DFT-r2SCAN predicts that the Ir3Ge7 (1 0 0) surface (#229) (terminated by a half-occupied layer of Ge, with IrGe4 beneath) has a workfunction of 4.71 eV.
DFT-r2SCAN predicts that the Al3Ni2Ce (10-10) surface (#191) (Ni-terminated, with 2 Al beneath) has a workfunction of 4.25 eV.
DFT-r2SCAN predicts that the (10-11) surface of InP3 (R-3m) (ending in In over P) has a workfunction of 4.57 eV.
DFT (LDA) gives the AlNiPdRh (1 1 0) surface (#216) (8.4 Å film) a workfunction of 5.21 eV.
DFT-r2SCAN gives the C36 Laves phase Zn2Hf (10-10) surface (Hf2Zn3-terminated, with 4 Zn beneath) a workfunction of 4.06 eV.
HSE03 predicts that a (001)-oriented film of Bi2Pd4Sr (about 11 Å thick (on the ordered crystal's own axes), with As for the outermost Bi) has a workfunction of 3.83 eV.
DFT-HSE06 gives an ultrathin sheet of MnSeTe (two layers, turned 180°, Se over Se) (remark: doubtful) a workfunction of 4.84 eV.
DFT-r2SCAN predicts that the (11-23) surface of LiB2 (P6/mmm) has a workfunction of 3.92 eV.
DFT-r2SCAN gives the Be3Ir4Si (1 1 2) surface (#139) a workfunction of 4.85 eV.
DFT-r2SCAN gives the MnCo3La4O12 (0 0 1) surface (#2) (terminated by a half-occupied layer of O, with 2 Co beneath) a workfunction of 4.71 eV.
DFT-r2SCAN predicts that the Cu3Au-type Ni3Mn (1 1 1) surface (Ni3Mn-terminated, with Ni3Mn beneath) has a workfunction of 4.67 eV.
DFT-r2SCAN gives the Ti5MgO10 (1 0 1) surface (#11) (terminated by 4 O, with MgTiO2 beneath) a workfunction of 3.37 eV.
r2SCAN+rVV10 predicts that the (111) surface of Te3Se (C2/m) has a workfunction of 4.63 eV.
DFT-r2SCAN predicts that the Cu3Si2 (01-12) surface (#166) has a workfunction of 4.23 eV.
r2SCAN+rVV10 gives the Ti2Te3 (1 0 -1) surface (#11) (Te-terminated, with Te and TiTe beneath) a workfunction of 4.68 eV.
DFT-HSE06 gives the AuPd3 (1 0 0) surface (#139) (3.9 Å film) a workfunction of 5.12 eV.